Computed values

A Tb substitutional on Cd in CdInPS [R3m] (at the allowed chemical potentials that minimize its formation energy) was studied in r2SCAN+rVV10 with HSE06 band edges, where its midgap formation energy equals 1.13 eV. Within r2SCAN with HSE06 band edges, a Be substitutional on B in KCa₄(BO₃)₃ [Ama2] (4b site (0.25, 0.33, 0.82), under growth conditions most favorable to the defect) is found to have a midgap formation energy of -0.48 eV. Within r2SCAN with HSE06 band edges, a F substitutional on Se in SrCuSbOSe₂ [P2₁/m] (at (0.58, 0.25, 0.71), Wyckoff 2e, for the growth condition that minimizes the defect's E_f) is found to have a midgap formation energy of 1.70 eV. H in an interstitial position in La₃CuO₂S₃ [Pnma] (at the allowed chemical potentials that minimize its formation energy) was studied in r2SCAN with HSE06 band edges, where its midgap formation energy equals 1.37 eV. Within r2SCAN+rVV10 with HSE06 band edges, antisite Ag on the Mg sublattice in AgMg₂AlTe₄ [I4̄2m] (at the allowed chemical potentials that minimize its formation energy) (remark: further charges may be stable) is found to have a midgap formation energy of 0.05 eV. Pd on Bi's site in Bi2PdZrO6 [C2] (in the growth that favours it most) was studied in r2SCAN with HSE06 band edges, where its midgap formation energy equals 1.03 eV. Interstitial O in monoclinic ZrO2 [P21/c] (in the growth that favours it most) was studied in r2SCAN with HSE06 band edges, where its midgap formation energy equals 2.17 eV. A missing Cs atom in CsLiCN₂ [P2/c] (at the allowed chemical potentials that minimize its formation energy) was studied in r2SCAN with HSE06 band edges (remark: further charges may be stable), where its midgap formation energy equals 0.55 eV. Within r2SCAN with HSE06 band edges, antisite Se on the S sublattice in SrCuScSe₂S [Cmcm] (at the allowed chemical potentials that minimize its formation energy) is found to have a midgap formation energy of 0.02 eV. A missing Rb atom in Na3As-type rubidium antimonide (4f site at (1/3, 2/3, 0.58), at the chemical potential limit minimizing the defect formation energy) was studied in r2SCAN+rVV10 with HSE06 band edges (remark: further charges may be stable), where its midgap formation energy equals 0.65 eV. Within r2SCAN with HSE06 band edges, the H self-interstitial in rubidium hypophosphite (RbH₂PO₂) [Pnma] (at the chemical potentials of the host's decomposition phases) is found to have a midgap formation energy of 0.84 eV. Within r2SCAN with HSE06 band edges, a N substitutional on O in bismuth dioxide (BiO₂) [C2/c] (8f site at (0.18, 0.44, 0.66), in equilibrium with the host's decomposition products) (remark: further charges may be stable) is found to have a midgap formation energy of 4.24 eV. An Ag substitutional on Ga in gallium arsenide (GaAs) (at the allowed chemical potentials that minimize its formation energy) was studied in r2SCAN with HSE06 band edges (remark: further charges may be stable), where its midgap formation energy equals 1.42 eV. A Zr substitutional on Sc in Sc₂CF₂ [P3̄m1] (at the allowed chemical potentials that minimize its formation energy) was studied in r2SCAN+rVV10 with HSE06 band edges, where its midgap formation energy equals 0.11 eV. Antisite As on the Al sublattice in K₃Al₂As₃ [P2₁/m] (at the allowed chemical potentials that minimize its formation energy) was studied in r2SCAN+rVV10 with HSE06 band edges (remark: further charges may be stable), where its midgap formation energy equals 1.32 eV. Pd vacancy in PdP2O6 [C2/c] (in the growth that favours it most) was studied in r2SCAN with HSE06 band edges (remark: The perfect crystal gains by a distortion that a defect or a carrier set off in another calculation, so it is probably unstable at 0 K, and these numbers are for the undistorted form), where its midgap formation energy equals 2.70 eV. A missing Hg atom in Mg₂HgSe₃ [Cc] (at the allowed chemical potentials that minimize its formation energy) was studied in r2SCAN+rVV10 with HSE06 band edges, where its midgap formation energy equals 1.84 eV. Si on P's site in SrCa4P8 [C2/m] (site 4i at 0.45 0 0.34, in the growth that favours it most) was studied in r2SCAN with HSE06 band edges (remark: further charges may be stable), where its midgap formation energy equals 0.01 eV. Within r2SCAN with HSE06 band edges, a Cu substitutional on Be in B3 beryllium selenide (at the allowed chemical potentials that minimize its formation energy) (remark: further charges may be stable) is found to have a midgap formation energy of 0.19 eV. A Si substitutional on Al in YAl₇N₈ [Cm] (4b site (0.25, 0.26, 0.51), under growth conditions most favorable to the defect) was studied in r2SCAN with HSE06 band edges (remark: further charges may be stable), where its midgap formation energy equals -0.44 eV. Within r2SCAN with HSE06 band edges, an O substitutional on F in ZnAu₂F₈ [P2₁/c] (at (0.07, 0.1, 0.19), Wyckoff 4e, for the growth condition that minimizes the defect's E_f) is found to have a midgap formation energy of 2.02 eV. Within r2SCAN with HSE06 band edges, a F substitutional on Se in Cu₂In₂Se₃S [C2] (at (0, 0.77, 0) on Wyckoff site 2a, growth optimized to form this defect) is found to have a midgap formation energy of 0.94 eV. A Ta substitutional on Ti in zinc hexafluorotitanate (ZnTiF₆) [R3̄] (at the allowed chemical potentials that minimize its formation energy) was studied in r2SCAN with HSE06 band edges (remark: further charges may be stable; Its formation energy is below zero at every Fermi level, so either the crystal takes up this defect in bulk, or a competing phase that would limit it isn't listed), where its midgap formation energy equals -1.98 eV. Within r2SCAN+rVV10 with HSE06 band edges, Se vacancy in MgCdSe2 [P-4m2] (in the growth that favours it most) (remark: further charges may be stable) is found to have a midgap formation energy of 1.94 eV.